Within r2SCAN, tetragonal Zr5Ni in P4/mmm is found to have a reflectivity at 450 nm of 53 %, a reflectivity at 550 nm of 58 %, a reflectivity at 633 nm of 60 % and a reflectivity at 650 nm of 61 %.
CsGeAsTe3 in P21/m was studied in r2SCAN+rVV10, where its Cs 5p orbital occupancy per atom equals 6.0, its mean energy of the filled cesium 5p states measured from the valence band edge equals -9.22 eV, its Ge 4s orbital occupancy per atom equals 1.7, its mean energy of the filled germanium 4s states measured from the valence band edge equals -7.51 eV, its Ge 4p orbital occupancy per atom equals 2.3 and its mean energy of the filled germanium 4p states measured from the valence band edge equals -3.53 eV.
Within r2SCAN, tetragonal Nb2MoGa2 in P4/mbm is found to have a mean atomic volume of 16.1 Å^3/atom.
Holes in monoclinic RbGaH2AsO4F3 in C2/c was studied in r2SCAN with spin–orbit coupling (remark: The holes are so heavy that they may hop rather than move in bands, which the calculation assumes), where its peak thermoelectric power factor per relaxation time at room temperature equals 6.2 ×10¹⁰ W/(m K² s), its peak thermoelectric power factor per relaxation time at 600 K equals 6.1 ×10¹⁰ W/(m K² s) and its peak thermoelectric power factor per relaxation time at 900 K equals 5.7 ×10¹⁰ W/(m K² s).
monoclinic V3WCr in C2/m was studied in SG4, where its electronic density of states near the Fermi level (within about 0.2 eV) equals 1.048 states/eV per atom.
The point defect H_{i} in delafossite CuRhO2 in R-3m (defect formation energy minimized over growth conditions) was studied in r2SCAN with HSE06 band edges, where its formation energy in the +1 charge state with the Fermi level at the valence band maximum equals 1.11 eV, its formation energy in the 0 charge state with the Fermi level at the valence band maximum equals 1.59 eV and its formation energy in the -1 charge state with the Fermi level at the valence band maximum equals 4.34 eV.
tetragonal CsTl2NbTe4 (100) in I-42m (film thickness 16.4 Å) was studied in r2SCAN, where its E_vac − E_VBM equals 5.36 eV.
tetragonal LaTiTaIr2 in I-4m2 was studied in r2SCAN, where its average La Bader charge equals 1.50 e, its average Ti Bader charge equals 1.39 e, its average Ta Bader charge equals 1.14 e and its average Ir Bader charge equals -2.02 e.